Calculations on Cu5VZn4 [P4/mmm, #123] with r2SCAN with spin–orbit coupling yield a mL(V) with spins along the a direction of -0.017 μB.